First-principles data

## Li3Ge2 (No. 127)
PBE results
conventional cell volume: 168.0 Å³
number of atoms in the cell: 10

## SiGe (P3m1)
PBE results
volume of the unit cell (6 atoms): 132.5 Å³

## Er2Ni2I (No. 194)
r2SCAN results
unit cell volume (10 atoms): 224.6 Å³

## Li3CaMnN3 (No. 148)
PBE results
unit cell volume (hexagonal axes): 524.4 Å³
number of atoms in the cell: 48

## Cs2WBr3I3 (R3m)
PBEsol results
unit cell volume (hexagonal axes): 989.9 Å³
number of formula units Z: 3
volume per atom: 36.66 Å³

## Laves phase Ti2Ni3Si
r2SCAN results
conventional cell volume (12 atoms): 148.4 Å³
volume per atom: 12.37 Å³

## Cu3Be3AlSiTe8 (P-4)
r2SCAN+rVV10 results
cell volume V: 394.9 Å³
number of formula units Z: 1
volume per atom: 24.68 Å³

## Eu2SAt2 (R-3m)
r2SCAN+rVV10 results
unit cell volume (hexagonal axes): 539.4 Å³
number of atoms in the cell: 15
volume per atom: 35.96 Å³

## InGa2N3 (Cmc21)
r2SCAN results
unit cell volume: 303.6 Å³
number of atoms in the cell: 24
volume per atom: 12.65 Å³

## Mg2Y6N (No. 225)
rMS-RPBEl results
unit cell volume: 987.0 Å³
number of formula units Z: 4

## C6HF3N4 (No. 19)
r2SCAN+rVV10 results
volume of the unit cell: 693.8 Å³
number of atoms in the cell: 56

## Ga4As3P (No. 215)
r2SCANh results
unit-cell volume: 175.6 Å³
number of atoms in the cell: 8
volume per atom: 21.95 Å³